Heusler YAu2In (Fm-3m), (110) surface, slab: large by learned potential, on a structure that it relaxed and DFT didn't => machine-learning force field (MLFF) adsorption energy ΔE$_{ads}$ of H at a geometry relaxed only with the MLFF -0.30 eV, machine-learning force field (MLFF) adsorption energy ΔE$_{ads}$ of S at a geometry relaxed only with the MLFF -2.46 eV, E$_{ads}$(H) − E$_{ads}$(S) from an MLIP (MLIP-relaxed structure, no DFT relaxation) 2.15 eV